With r2SCAN meta-GGA, we obtain for Sr3MgPdO6 in R-3c an energy separation ΔE to the next valence band of 0.06 eV.
Calculations on KGe2Se4 in Cm with r2SCAN+rVV10 yield an energy separation ΔE to the next valence band of 0.13 eV.
Calculations on (NH4)2B12H12 in Fm-3 with r2SCAN+rVV10 yield an energy separation ΔE to the next valence band of 0.00 eV.
Calculations on Tl3LaSm2S6 in C2/m with r2SCAN+rVV10 yield an energy separation ΔE to the next valence band of 1.06 eV.
With r2SCAN+rVV10, we obtain for Ca2AcPaP4 in P2/m an energy separation ΔE to the next valence band of 0.29 eV.
Calculations on Cs3KCd2Pb2 in Pm with r2SCAN meta-GGA yield an energy separation ΔE to the next valence band of 0.13 eV.
With r2SCAN+rVV10, we obtain for C2H9AsN4O4S in P-1 an energy separation ΔE to the next valence band of 0.01 eV.
Calculations on Zn3In2S6 in P3m1 with r2SCAN+rVV10 yield an energy separation ΔE to the next valence band of 0.00 eV.
With r2SCAN meta-GGA, we obtain for AgZrF5 in Immm an energy separation ΔE to the next valence band of 0.27 eV.
Calculations on KNaTlSb in F-43m with r2SCAN+rVV10 yield an energy separation ΔE to the next valence band of 2.31 eV.
Calculations on BaCa2MoN4 in Pmn21 with r2SCAN meta-GGA yield an energy separation ΔE to the next valence band of 0.01 eV.
With r2SCAN meta-GGA, we obtain for Tl3B3Se10 in P-1 an energy separation ΔE to the next valence band of 0.09 eV.
Calculations on AgHIBr in R3m with r2SCAN+rVV10 yield an energy separation ΔE to the next valence band of 0.00 eV.
Calculations on KAl3Si3O10(OH)2 in Cc with r2SCAN meta-GGA yield an energy separation ΔE to the next valence band of 0.00 eV.
With r2SCAN+rVV10, we obtain for Ca2GeSe4 in Pnma an energy separation ΔE to the next valence band of 0.00 eV.
With r2SCAN meta-GGA, we obtain for BaAc2BeS5 in I4/mcm an energy separation ΔE to the next valence band of 0.00 eV.